Simulation summary

CaLaRhPd (space group C2, no. 5) was studied in HSE, where its volume of the conventional unit cell (Z = 2) equals 188.7 Å³ and its volume per atom equals 23.59 Å³.

Within GGA-PBEsol, NaZnP (space group P6₃mc, no. 186) is found to have a cell volume of 131.8 Å³ and a number of atoms in the cell of 6.

Within GGA-PBEsol, PdRu₆ (space group C2/m, no. 12) is found to have a volume of the unit cell of 189.4 Å³ and a number of formula units Z of 2.

Within r2SCAN+rVV10, LiY₃Ir₂I₂ (space group R3̄m, no. 166) is found to have a unit cell volume (hexagonal axes, Z = 3) of 621.1 Å³.

Within optB88-vdW, tetragonal copper iodide is found to have a volume of the unit cell (4 atoms) of 107.6 Å³.

SmAg7Mn7InF48 (space group P1) was studied in r2SCAN+U, where its unit-cell volume equals 844.8 Å³, its number of atoms in the cell equals 64 and its volume per atom equals 13.20 Å³.

Within HSE06+D3, DyAsTe (space group Pnma, no. 62) is found to have a unit cell volume (Z = 4) of 281.9 Å³.

15R-ZnS (space group R3m) was studied in PET-OMAD-S+D3(BJ) (machine-learned potential), where its cell volume (hexagonal axes, 30 atoms) equals 560.4 Å³.

Within AM05, Mg₂Hg₂Se₃Te (space group P3m1, no. 156) is found to have a cell volume V of 236.2 Å³ and a number of formula units Z of 1.

Within PET-OMat-S (machine-learned potential), Hf2Ni3CuAl2 (space group P3m1) is found to have a volume of the unit cell of 116.8 Å³, a number of formula units Z of 1 and a volume per atom of 14.60 Å³.

Within vdW-DF-cx, LaCI (space group C2/m, no. 12) is found to have a cell volume V of 333.2 Å³ and a number of atoms in the cell of 12.

In₂GaP₂As (space group C2, no. 5) was studied in HSE, where its conventional cell volume equals 591.7 Å³, its number of atoms in the cell equals 24 and its volume per atom equals 24.65 Å³.

Within r2SCAN+U, Cu₂ZnNiO₅ (space group P2/m, no. 10) is found to have a unit cell volume of 710.6 Å³ and a number of formula units Z of 8.

Ti4GaN2 (space group P63/mmc) was studied in r²SCAN, where its volume of the unit cell equals 177.8 Å³, its number of atoms in the cell equals 14 and its volume per atom equals 12.70 Å³.

SrIn4Ge3 (space group P4/mmm) was studied in MS-PBEl, where its unit cell volume (Z = 1) equals 209.0 Å³.

MgZrPdGa (space group F4̄3m, no. 216) was studied in OFR2, where its unit cell volume equals 276.0 Å³, its number of atoms in the cell equals 16 and its volume per atom equals 17.25 Å³.